Computed values

Formula  Space group  Case  Theory  Remark  Specific surface energy [J m⁻²]
YMn2Si2  I4/mmm  (103) face  r2SCAN  -  1.54
Mn4Ni3Al  Imm2  (100) face  r2SCAN  -  1.95
Cs2Zn2STe2  C2/m  (110) face, 8.2 Å thick layer  r2SCAN  -  0.20
Mo2C  Pnnm  (010) face, 5.2 Å thick layer  HSE06  doubtful: it includes the strain energy of another functional's geometry  3.28